Computed values

r²SCAN predicts that RbNaO (P4/nmm) (evaluated at temperature T = 300 K) has a κL of 2.0 W/(m·K), a lattice contribution to thermal conductivity in the isotopically pure limit of 2.0 W/(m·K), a phonon thermal conductivity κph in grains of size 100 nm of 1.8 W/(m·K), a lattice thermal diffusivity αL of 0.92 mm²/s, a CV/V of 2.16 MJ/(m³ K) and an anharmonic linewidth/frequency (heat-capacity-weighted, %) of 4.7.